crystal  space group  case  functional  remark  average in-plane stress (σ_xx + σ_yy)/2 (tensile > 0) [GPa]
body-centered cubic Li  -  (111) biaxial strain, ε_∥ = -2.25%, ε_⊥ = 0  MEAM (force field)  -  -0.385
GaBPSb  P3m1, No. 156  (0001) biaxial strain, ε_∥ = +4.5%, ε_⊥ = 0  PBEsol  doubtful  8.616
GaBNAs  P-6m2  -1% biaxial strain in the (0001) plane  PBE+D3(BJ)  doubtful  -5.692
Au3Cu4  Imm2, No. 44  (001) in-plane biaxial strain of +1%  PBEsol  doubtful  1.308